* rhombohedral Rb3Pr3ZrS8 (#166): r²SCAN+rVV10 volume 30.2 Å³/atom
* monoclinic Sc6As2PSb2Bi (#12): r2SCAN meta-GGA density 5.470 g/cm³, mean distance to the nearest neighbour 2.776 Å, lattice constant a 17.60 Å, lattice constant b 3.979 Å, lattice constant c 8.094 Å, β of the conventional cell 104.6 °
* GaN(0001)A [P6_3mc] with a SrH2(001) [Pnma] overlayer: r²SCAN+rVV10 work of separation 1.51 J/m², shortest distance across 1.03 Å, interface dipole -1.89 eV
* H3S2 (P1): r²SCAN+rVV10 mean electron effective mass 0.74 m_e